First-principles data

| Crystal | Space group | Functional | Result |
|---|---|---|---|
| rhombohedral Ca4MgZn2 | No. 166 | r2SCAN | first-neighbor distance r(Ca–Zn) 3.13 angstrom; first-neighbor distance r(Ca–Mg) 3.27 angstrom |
| tetragonal MnAl2Te4 | No. 121 | r2SCAN+rVV10 | axial thermal expansivity (1/a)(da/dT) at 300 K 6.6 10⁻⁶/K; thermal expansion coefficient along the b axis at 300 K 6.6 10⁻⁶/K; αc(300 K) 9.1 10⁻⁶/K |